First-principles data

According to HISS, Cr3Pt13 (Amm2, #38) (remark: not the ground state) has a calculated band gap of 0.00 eV.

At the hybrid DFT (HSE06) level, Sr2Ca2Mg2P2BiSb (Cm, #8) shows a calculated band gap of 1.31 eV.

At the DFT (r2SCAN) level, Hf3C2N (Immm) shows a calculated band gap of 0.00 eV.

At the hybrid DFT (HSE06) level, C6H8Mn3O10P2 (P2_1/c, #14) shows a calculated band gap of 4.50 eV.

At the optB86b-vdW level, C12H12CrO6 (R3, #146) (at p = 1.5 GPa) shows a calculated band gap of 3.34 eV.

At the hybrid DFT (HSE06) level, NaAgIn2Se4 (Aem2, #39) shows a calculated band gap of 1.03 eV.

According to r2SCANh, GdSiO (C2/m, #12) has a calculated band gap of 1.20 eV.

According to HISS+SOC, the (001) surface of LaAs2 (P21/c) (15.2 Å film) has a calculated band gap of 0.74 eV.

At the hybrid DFT (HSE06) level, Al3BN3P (P3m1, #156) shows a calculated band gap of 2.46 eV.

At the DFT (r2SCAN) level, ZrRh2 (P6_3/mmc, #194) shows a calculated band gap of 0.00 eV.

According to hybrid DFT (HSE06), corundum-type In2O3 (R-3c) has a calculated band gap of 2.76 eV. Experiment gives it an optical gap of 3.7 eV (corundum (α)).

According to HSE12, CoNi (Pmma) (at 10 GPa) has a calculated band gap of 0.00 eV.